{"formula": "zinc vanadium nitride (Zn2VN3)", "sg": "#36", "case": "vanadium-on-Zn antisite", "xc": "r²SCAN with HSE06 band edges", "remark": "further charges may be stable", "zero-phonon line (ZPL) for electron capture at q = +3 [eV]": 1.26, "Franck–Condon shift for electron capture at charge +3 [eV]": 0.29, "mean phonon energy of the q → q − 1 electron-capture transition with q = +3 [meV]": 79, "lower bound on the electron–phonon coupling strength (Huang–Rhys S) for electron capture at defect charge +3": 3.7, "classical nonradiative multiphonon (NMP) barrier for electron capture in charge state +3 [eV]": 0.80, "free-to-bound emission peak (radiative electron capture, initial q = +3) [eV]": 0.97}
{"formula": "CaLaB12", "sg": "P4/mmm", "xc": "DFT (r2SCAN)", "unscreened plasma frequency [eV]": 4.02, "Fermi-surface rms average of vF [×10⁵ m/s]": 8.89, "electrical resistivity times electron MFP [×10⁻¹⁶ Ω m²]": 27.4, "lowest plasma frequency ωp [eV]": 3.72, "maximum plasma frequency [eV]": 4.15, "ρλ product along the best axis [×10⁻¹⁶ Ω m²]": 25.6}
{"formula": "lanthanum zinc germanide (La4Zn7Ge6)", "sg": "#12", "xc": "DFT (r2SCAN)", "5d-projected local density of states at the Fermi level per eV per lanthanum atom": 0.78, "4f-projected local density of states at the Fermi level per eV per lanthanum atom": 0.085, "3d-projected local density of states at the Fermi level per eV per zinc atom": 0.011, "4s-projected local density of states at the Fermi level per eV per germanium atom": 0.014, "4p-projected local density of states at the Fermi level per eV per germanium atom": 0.21}
{"formula": "calcium copper scandium telluride (CaCuScTe3)", "sg": "#11", "case": "conduction electrons", "xc": "HSE06 + SOC", "peak τ-scaled power factor σS²/τ at room temperature [×10¹⁰ W/(m K² s)]": 5.8, "peak τ-scaled power factor σS²/τ at 600 K [×10¹⁰ W/(m K² s)]": 11, "peak τ-scaled power factor σS²/τ at 900 K [×10¹⁰ W/(m K² s)]": 17}
{"formula": "strontium zinc germanide (Sr3Zn4Ge2)", "sg": "#12", "xc": "DFT (r2SCAN)", "C44 [GPa]": 38.5, "C55 [GPa]": 22.5, "C66 [GPa]": 38.6, "C15 [GPa]": -17.2, "C25 [GPa]": 3.5, "C35 [GPa]": -10.0}
{"formula": "CaVAlO4", "sg": "#62", "case": "configurationally random alloy", "xc": "hybrid DFT (HSE06)", "calculated band gap [eV]": 2.82}
{"formula": "silver nickel selenide (AgNiSe3)", "sg": "#12", "xc": "DFT (r2SCAN)", "number of electrons in occupied 4d states per Ag atom": 9.8, "occupied Ag 4d band center relative to the Fermi level [eV]": -3.94, "number of electrons in occupied 3d states per Ni atom": 8.6, "occupied Ni 3d band center relative to the Fermi level [eV]": -2.36, "number of electrons in occupied 4p states per Se atom": 4.4, "occupied Se 4p band center relative to the Fermi level [eV]": -3.67}
{"formula": "strontium cobalt iridium boride (SrCoIrB2)", "sg": "#119", "xc": "DFT (r2SCAN)", "interband contribution to ε2 at 0.5 eV": 56, "interband contribution to ε2 at 0.75 eV": 25, "interband contribution to ε2 at 1 eV": 21, "interband contribution to ε2 at 1.25 eV": 14, "interband contribution to ε2 at 1.5 eV": 10, "interband contribution to ε2 at 2 eV": 14}
{"formula": "palladium iridium telluride (Pd2IrTe2)", "sg": "#72", "xc": "DFT (r2SCAN)", "average Bader charge of Pd [e]": -0.11, "average Bader charge of Ir [e]": -0.43, "average Bader charge of Te [e]": 0.32}
{"formula": "Sc-Mn-Rh compound Sc5MnRh6", "sg": "#71", "xc": "DFT (r2SCAN)", "C44 [GPa]": 64.4, "C55 [GPa]": 73.8, "C66 [GPa]": 63.9}
{"formula": "KIn(CO3)2", "sg": "R-3", "case": "at 300 K", "xc": "DFT (r2SCAN)", "isochoric heat capacity Cv [MJ/(m³ K)]": 2.01}
{"formula": "Ge_Si substitutional defect at the C54 TiSi2(111)/Si(001) interface", "case": "at a coverage of 1.12 × 10¹⁴ atoms cm⁻²", "xc": "hybrid DFT (HSE06)", "remark": "an idealized interface; the same calculation in r2SCAN failed its lab check", "substitutional impurity energy in the bulk of the silicon, referenced to the principal interfacial site [eV]": 0.03, "ΔE (substituting for Si in Si atomic layer 3, relative to the main interface site) [eV]": 0.01, "E(Si site, 2nd atomic layer of Si) − E(main interface site) [eV]": 0.00, "substitutional impurity energy on the Si site in bulk C54-TiSi2, relative to the main interface site [eV]": 0.31}
{"formula": "tetragonal InGaAs2 (100) [zincblende (110)] covered by orthorhombic Si2CN4 (100)", "xc": "r²SCAN+rVV10", "ideal work of separation [J/m2]": 0.871, "smallest cross-interface atomic separation [Å]": 1.87, "interface dipole [eV]": 0.992}
{"formula": "barium bromapatite (Ba5(PO4)3Br)", "xc": "DFT (r2SCAN)", "rms thermal displacement of Br atoms parallel to c at 298 K [Å]": 0.107, "u_rms of Br perpendicular to c at 298 K [Å]": 0.104}
{"formula": "Fe-Mn-Pt-Ni compound FeMn3PtNi4", "sg": "#44", "xc": "PBEsol+DMFT", "remark": "not the ground state", "maximum dynamically screened moment of a d shell in the paramagnetic state [Bohr magnetons]": 3.376, "max. d-shell μ_inst [Bohr magnetons]": 3.574}
{"formula": "GaAl2N2P", "sg": "Cm", "xc": "PET-MAD-S 1.6 (machine-learned potential)", "lowest optical-branch frequency at the BZ center (negative for an imaginary mode) [cm^-1]": 174.4}
{"formula": "MnZrGeN3", "sg": "#2", "xc": "DFT (r2SCAN)", "formation energy from the elements [eV/atom]": -0.80}
{"formula": "scandium nickel phosphide (ScNiP)", "sg": "#62", "xc": "DFT (r2SCAN)", "remark": "metallic, and in good metals electrons carry most of the heat", "B/G": 1.62, "longitudinal acoustic velocity [km s⁻¹]": 7.31, "transverse sound velocity [km s⁻¹]": 4.25, "mean acoustic wave velocity [km s⁻¹]": 4.72, "Debye temperature [K]": 585, "theoretical minimum κL [W m-1 K-1]": 1.5}
{"formula": "zinc vanadium oxide (Zn2V2O7)", "sg": "#2", "xc": "DD-RSH-CAM with spin-orbit coupling", "calculated band gap [eV]": 5.17}
{"formula": "Ce4O4I3Cl", "sg": "#99", "xc": "r²SCAN+rVV10", "mean atomic volume [Å³ per atom]": 23.8}
{"formula": "titanium tungsten arsenide (TiWAs2)", "sg": "#187", "case": "(10-10)-oriented surface", "xc": "DFT (PBEsol)", "surface energy [J/m2]": 1.68}
{"formula": "Cs6HI3Cl2", "sg": "#12", "xc": "r²SCAN+rVV10", "Vzz(H) [×10²¹ V/m²]": -0.014, "H quadrupolar asymmetry parameter ηQ": 0.45, "abs(CQ) for H [MHz]": 0.0010, "highest NQR transition frequency for H [MHz]": 0.0008, "Vzz(Cl) [×10²¹ V/m²]": -0.66, "Cl quadrupolar asymmetry parameter ηQ": 0.03}
{"formula": "Ba-Sr-Zn compound BaSr4Zn", "sg": "#123", "case": "In at the Zn position (In_Zn), 1 out of 4", "xc": "r²SCAN+SOC", "average DOS within approximately ±0.4 eV of the Fermi level [states/eV per atom]": 1.141}
{"formula": "Pt2PdNi6", "sg": "P42/mnm", "xc": "DFT (r2SCAN)", "remark": "without LO-TO splitting", "highest optical phonon frequency at Γ [cm^-1]": 261}